Calculated properties

With r2SCAN, we obtain for In10GaSn4 (I4/m) a worst-axis resistivity scaling figure of merit ρ0 × λ of 23.0 ×10⁻¹⁶ Ω m². Calculations on orthorhombic Sc2Pt2Si3 (Cmcm, No. 63) with r2SCAN yield a worst-axis resistivity scaling figure of merit ρ0 × λ of 46.6 ×10⁻¹⁶ Ω m².